| compound | space group | functional | result |
|---|---|---|---|
| Sn₃C₂Ge | Cm, monoclinic | PET-OMat-S (machine-learned potential) | unit cell volume 483.8 Å³; number of formula units Z 4; volume per atom 20.16 Å³ |
| Ti₂Ir₂Zn | P4/mbm, tetragonal | MACE-MPA-0 (machine-learned potential) | unit cell volume 157.3 Å³; number of atoms in the cell 10 |
| Y₄In₃Cu | Im3̄m, cubic | LDA | unit cell volume 376.8 Å³; number of atoms in the cell 16; volume per atom 23.55 Å³ |
| Y₂Mn₃CoGe₄ | P4̄m2, tetragonal | r²SCAN | unit cell volume (10 atoms) 176.0 Å³; volume per atom 17.60 Å³ |
| AcNi₂B₂ | I4/mmm, tetragonal | GGA-PBEsol | unit cell volume (10 atoms) 139.1 Å³ |
| hexagonal diamond Sn | - | GGA-PBEsol | unit cell volume (4 atoms) 139.3 Å³ |
| KHCl₂ | R3̄m, rhombohedral | HISS | unit cell volume (hexagonal axes) 371.7 Å³; number of atoms in the cell 12 |
| HfZrSi₂Se₈ | I4̄, tetragonal | PET-OMAD-S (machine-learned potential) | unit cell volume (24 atoms) 516.2 Å³; volume per atom 21.51 Å³ |
| Pb₉Cu₄Se₉S₂ | C2/m, monoclinic | r²SCAN | unit cell volume (48 atoms) 1253 Å³ |
| BaBe₃O₄ | P6₃22, hexagonal | r²SCAN | unit cell volume (Z = 2) 172.6 Å³ |
| Hf₄Cr₅Mn₃ | P6₃/mmc, hexagonal | GGA-PBE | unit cell volume (Z = 2) 349.4 Å³; volume per atom 14.56 Å³ |
| SrLa₃Cu₂O₈ | Amm2, orthorhombic | r²SCAN | unit cell volume 372.7 Å³; number of atoms in the cell 28 |
| NaKInGaF₆ | F4̄3m, cubic | GGA-PBEsol | unit cell volume 578.6 Å³; number of formula units Z 4; volume per atom 14.46 Å³ |
| CsCdP | P4/nmm | PET-MAD-S 1.6 (machine-learned potential) | unit cell volume 178.4 Å³; number of atoms in the cell 6 |
| Nb₅Ir | Cmmm, orthorhombic | PET-OMat-S (machine-learned potential) | unit cell volume (Z = 2) 210.5 Å³ |
| TiNiGe half-Heusler | - | LDA | unit cell volume (Z = 4) 171.0 Å³; volume per atom 14.25 Å³ |
| Au2SbTe | Cm | HSEsol | unit cell volume 184.1 Å³; number of formula units Z 2 |
| BaY₂O₄ | Fd3̄m, cubic | r²SCAN50 | unit cell volume 965.6 Å³; number of atoms in the cell 56 |
| BaSn₅ | P6/mmm, hexagonal | HISS | unit cell volume 179.3 Å³; number of formula units Z 1 |
| GaAlO₃ | R3̄c, rhombohedral | r²SCAN | unit cell volume (hexagonal axes, 30 atoms) 275.9 Å³ |
| Rb₂SiH₆ | Fm3̄m, cubic | r²SCAN | unit cell volume (Z = 4) 533.5 Å³ |
| SrCaPt₂Ge₂Si₄ | Amm2, orthorhombic | MACE-MPA-0 (machine-learned potential) | unit cell volume 382.3 Å³; number of formula units Z 2 |
| RbBeP | P6₃/mmc, hexagonal | PET-OMAD-S (machine-learned potential) | unit cell volume 130.3 Å³; number of atoms in the cell 6 |
| C₆H₂Cl₄ | P2₁/c, monoclinic | r²SCAN+rVV10 | unit cell volume 362.4 Å³; number of atoms in the cell 24 |